We ran r2SCAN on SrMoMnP2 [I-4m2] and found that its E_above_hull is 78 meV per atom, its cohesive energy (E_coh) is 4.32 eV atom⁻¹, its Fermi-level density of states is 0.49 per eV per atom, its bare Sommerfeld coefficient is 5.75 mJ/(mol K²) and its crystallographic density Dx is 5.18 g/cm3.
We ran r2SCAN on Ni6Rh2Zn intermetallic [C2/m, No. 12] and found that its E_above_hull is 41 meV per atom, its cohesive energy (E_coh) is 4.53 eV atom⁻¹, its Fermi-level density of states is 0.85 per eV per atom, its bare Sommerfeld coefficient is 18.09 mJ/(mol K²) and its crystallographic density Dx is 9.89 g/cm3.
When yttrium gold oxide (Y2AuO2) [I4/mmm, No. 139] is calculated with r2SCAN, the E_above_hull is 49 meV per atom, the cohesive energy (E_coh) is 6.31 eV atom⁻¹, the Fermi-level density of states is 0.17 per eV per atom, the bare Sommerfeld coefficient is 2.05 mJ/(mol K²), the crystallographic density Dx is 7.60 g/cm3 and the ΔEf with SOC is -2.837 eV atom⁻¹.
We ran r2SCAN on Ge1 La2 Pd4 Si3 [P-4m2, No. 115] and found that its E_above_hull is 23 meV per atom, its cohesive energy (E_coh) is 5.13 eV atom⁻¹, its Fermi-level density of states is 0.51 per eV per atom, its bare Sommerfeld coefficient is 12.0 mJ/(mol K²) and its crystallographic density Dx is 7.66 g/cm3.
When sodium silver chloride (NaAg3Cl6) [Cmmm, No. 65] is calculated with r2SCAN+rVV10, the E_above_hull is 41 meV per atom, the cohesive energy (E_coh) is 2.74 eV atom⁻¹, the Fermi-level density of states is 0.32 per eV per atom, the bare Sommerfeld coefficient is 7.6 mJ/(mol K²) and the crystallographic density Dx is 3.84 g/cm3.
When TiTa6C3S6 [C2/m] is calculated with r2SCAN, the E_above_hull is 17 meV per atom, the cohesive energy (E_coh) is 6.93 eV atom⁻¹, the Fermi-level density of states is 0.32 per eV per atom, the bare Sommerfeld coefficient is 12.0 mJ/(mol K²), the crystallographic density Dx is 9.10 g/cm3 and the ΔEf with SOC is -1.115 eV atom⁻¹.
When IrZnIn [Imma] is calculated with r2SCAN, the E_above_hull is 21 meV per atom, the cohesive energy (E_coh) is 3.94 eV atom⁻¹, the Fermi-level density of states is 0.28 per eV per atom, the bare Sommerfeld coefficient is 2.01 mJ/(mol K²), the crystallographic density Dx is 10.72 g/cm3 and the ΔEf with SOC is -0.257 eV atom⁻¹.
When Sc4Ta2In3N3 [C2/c] is calculated with r2SCAN, the E_above_hull is 72 meV per atom, the cohesive energy (E_coh) is 5.62 eV atom⁻¹, the Fermi-level density of states is 0.25 per eV per atom, the bare Sommerfeld coefficient is 7.0 mJ/(mol K²), the crystallographic density Dx is 7.89 g/cm3 and the ΔEf with SOC is -1.152 eV atom⁻¹.
When A15 Mo3Ga is calculated with r2SCAN, the E_above_hull is 0.0 meV per atom, the cohesive energy (E_coh) is 5.12 eV atom⁻¹, the Fermi-level density of states is 0.44 per eV per atom, the bare Sommerfeld coefficient is 4.16 mJ/(mol K²) and the crystallographic density Dx is 9.86 g/cm3.
When scandium palladium antimonide (ScPd8Sb2) [Immm, No. 71] is calculated with r2SCAN, the E_above_hull is 30 meV per atom, the cohesive energy (E_coh) is 4.39 eV atom⁻¹, the Fermi-level density of states is 0.33 per eV per atom, the bare Sommerfeld coefficient is 8.6 mJ/(mol K²), the crystallographic density Dx is 10.22 g/cm3 and the ΔEf with SOC is -0.572 eV atom⁻¹.
We ran r2SCAN on ZrFe5B2 [Immm] and found that its E_above_hull is 108 meV per atom, its cohesive energy (E_coh) is 5.46 eV atom⁻¹, its Fermi-level density of states is 0.31 per eV per atom, its bare Sommerfeld coefficient is 5.84 mJ/(mol K²) and its crystallographic density Dx is 7.28 g/cm3.
When Zr6GaSn intermetallic [Pm-3, No. 200] is calculated with r2SCAN, the E_above_hull is 66 meV per atom, the cohesive energy (E_coh) is 5.38 eV atom⁻¹, the Fermi-level density of states is 0.89 per eV per atom, the bare Sommerfeld coefficient is 16.72 mJ/(mol K²), the crystallographic density Dx is 7.07 g/cm3 and the ΔEf with SOC is -0.353 eV atom⁻¹.
We ran r2SCAN on NbPt12Sn3 intermetallic [P4/mmm, No. 123] and found that its E_above_hull is 13 meV per atom, its cohesive energy (E_coh) is 5.74 eV atom⁻¹, its Fermi-level density of states is 0.29 per eV per atom, its bare Sommerfeld coefficient is 10.9 mJ/(mol K²), its crystallographic density Dx is 17.9 g/cm3 and its ΔEf with SOC is -0.426 eV atom⁻¹.
We ran r2SCAN on Ca2Zn intermetallic [I4/mmm, No. 139] and found that its E_above_hull is 0.0 meV per atom, its cohesive energy (E_coh) is 2.05 eV atom⁻¹, its Fermi-level density of states is 0.82 per eV per atom, its bare Sommerfeld coefficient is 5.79 mJ/(mol K²) and its crystallographic density Dx is 2.66 g/cm3.
When Ba4Sr5 intermetallic [P6_3/mcm, No. 193] is calculated with r2SCAN, the E_above_hull is 21 meV per atom, the cohesive energy (E_coh) is 1.90 eV atom⁻¹, the Fermi-level density of states is 0.75 per eV per atom, the bare Sommerfeld coefficient is 15.84 mJ/(mol K²) and the crystallographic density Dx is 3.00 g/cm3.
We ran r2SCAN on Zr5Fe4Rh intermetallic [P4/mmm, No. 123] and found that its E_above_hull is 92 meV per atom, its cohesive energy (E_coh) is 5.46 eV atom⁻¹, its Fermi-level density of states is 0.73 per eV per atom, its bare Sommerfeld coefficient is 17.1 mJ/(mol K²) and its crystallographic density Dx is 7.71 g/cm3.